First-principles data

Crystal; Space group; Method; Result
Al3Ta2Hf2; P6/mmm, #191; r²SCAN; "unit cell volume (Z = 1) 124.0 Å³; volume per atom 17.72 Å³"
SnCdSe2; R3m; GGA-PBEsol; "cell volume (hexagonal axes) 386.3 Å³; number of atoms in the cell 12"
AlB2PAs2; P3m1, #156; MACE-MPA-0 (machine-learned potential); "unit-cell volume 95.70 Å³; number of formula units Z 1"
mullite-type PbAlO4B; -; RPBE; unit cell volume (Z = 4) 353.6 Å³
K2LiAlP2; P-4m2; HSEsol; "unit cell volume (Z = 1) 130.3 Å³; volume per atom 21.71 Å³"
Zn2SeTe; P-4m2; GGA-PBE; "unit-cell volume 105.5 Å³; number of formula units Z 1"
AlGaInOs; Pmn21, #31; r2SCAN+rVV10; "unit cell volume (16 atoms) 307.4 Å³; volume per atom 19.21 Å³"
ZnLuCsTe3; Cmcm, #63; r2SCAN+rVV10; conventional cell volume (24 atoms) 832.3 Å³
Ni2KSe2; I4/mmm, #139; SevenNet-0 (machine-learned potential); "cell volume 209.0 Å³; number of atoms in the cell 10"
SnLiRbS2; C2/m, #12; r2SCAN+rVV10; "volume of the unit cell 537.0 Å³; number of atoms in the cell 20"
GaIn2Sc2N5; R3m, #160; r²SCAN; "volume of the conventional unit cell (hexagonal axes, 30 atoms) 346.1 Å³; volume per atom 11.54 Å³"
InZrHf2C; P4/mmm, #123; r²SCAN; "volume of the conventional unit cell 92.50 Å³; number of formula units Z 1; volume per atom 18.50 Å³"
Cu3Te4; C2/m; r²SCAN; volume of the unit cell (14 atoms) 310.0 Å³
Cr2MnSe4; Fd-3m, #227; HSE; "volume of the conventional unit cell 1221 Å³; number of formula units Z 8; volume per atom 21.80 Å³"
CsNaAu2; P4/mmm; LDA; "conventional cell volume 103.1 Å³; number of formula units Z 1"
Rb4CdCl6; R-3c; r2SCAN+rVV10; cell volume (hexagonal axes, 66 atoms) 2037 Å³
zinc-blende LiI; F-43m, #216; GGA-PBEsol; "unit cell volume (8 atoms) 253.9 Å³; volume per atom 31.74 Å³"
TaH2; P-3m1, #164; r²SCAN; unit cell volume (6 atoms) 46.14 Å³
CsRb5Au2Br4; C2/m; BEEF-vdW; "volume of the conventional unit cell 1127 Å³; number of formula units Z 2"
MgZr2; R-3m; r²SCAN; unit-cell volume (hexagonal axes, Z = 3) 211.7 Å³
GaMnLa3Se7; P63, #173; r²SCAN; "conventional cell volume 626.9 Å³; number of atoms in the cell 24"
Ga2InBSb4; Pm, #6; MACE-MPA-0 (machine-learned potential); cell volume V (8 atoms) 226.3 Å³
WHfO4; P21/c, #14; r²SCAN; "cell volume 851.0 Å³; number of formula units Z 12; volume per atom 11.82 Å³"
PbSi4C5; P3m1; PET-OMAD-S (machine-learned potential); cell volume (10 atoms) 117.3 Å³
PdTl2Cl3Br; Amm2, #38; HSE; unit cell volume (Z = 2) 466.3 Å³
cementite (Fe3C); Pnma; r²SCAN; "cell volume 153.9 Å³; number of formula units Z 4; volume per atom 9.620 Å³"
Pb4SeTe3; Cmmm, #65; GGA-PBEsol; "unit cell volume 514.7 Å³; number of atoms in the cell 16; volume per atom 32.17 Å³"
GaOBr; Pmmn, #59; r2SCAN+rVV10; "unit cell volume (6 atoms) 105.1 Å³; volume per atom 17.52 Å³"
SrSi2-type BaSi2; -; WC; "unit cell volume 299.3 Å³; number of atoms in the cell 12"
Zn4S3Se; I4/mmm; LAK; "conventional cell volume 281.6 Å³; number of formula units Z 2"
SnGa2Fe; P4/nmm, #129; r²SCAN; "unit cell volume 145.0 Å³; number of atoms in the cell 8"
NaVOF4·H2O; Pna21; r²SCAN; unit-cell volume (Z = 4) 457.6 Å³